{"formula": "orthorhombic SmIrGe2", "sg": "Immm, No. 71", "xc": "r2SCAN", "interband ε2 (0.5 eV)": 47, "interband ε2 (0.75 eV)": 26, "interband ε2 (1 eV)": 27, "interband ε2 (1.25 eV)": 19, "interband ε2 (1.5 eV)": 15, "interband ε2 (2 eV)": 15}
{"formula": "tetragonal BaPd2As2", "sg": "I4/mmm, No. 139", "xc": "r2SCAN+rVV10", "bulk modulus [GPa]": 89}
{"formula": "rhombohedral LiGeCl3", "sg": "R3m, No. 160", "xc": "r2SCAN+rVV10", "mean electron mass [m_e]": 1.00}
{"formula": "cubic Ba2Si", "sg": "Fm-3m, No. 225", "case": "at T = 300 K", "xc": "r2SCAN", "frequency below which heat is carried in 100 nm grains (50%) [cm-1]": 50, "frequency below which heat is carried in 100 nm grains (90%) [cm-1]": 74}
{"formula": "monoclinic Sb2(SO4)3", "sg": "P2_1/c, No. 14", "case": "point defect Sn_Sb, 4e site, x = 0.12, y = 0.2, z = 0.44, in the growth limit that most favours the defect", "xc": "r2SCAN with HSE06 band edges", "formation energy with Fermi level at valence band top (charge +1) [eV]": -0.95, "formation energy with Fermi level at valence band top (charge 0) [eV]": 1.18, "formation energy with Fermi level at valence band top (charge -1) [eV]": 2.97}
{"formula": "rhombohedral NpSe2I12", "sg": "R-3m, No. 166", "xc": "r2SCAN+rVV10", "cohesive energy [eV/atom]": 2.18, "density [g/cm³]": 4.22, "formation energy with spin-orbit coupling [eV/atom]": -0.327}
{"formula": "tetragonal Na5Pr4Si4O16F", "sg": "I-4, No. 82", "case": "point defect Al_Si, at the chemical potential limit most favorable to the defect", "xc": "r2SCAN with HSE06 band edges", "formation energy with Fermi level at valence band top (charge 0) [eV]": 1.93, "formation energy with Fermi level at valence band top (charge -1) [eV]": 3.25}
{"formula": "Mn4Sb3", "sg": "C2/m", "xc": "r2SCAN", "mean Bader charge (Mn) [e]": 0.61, "mean Bader charge (Sb) [e]": -0.81}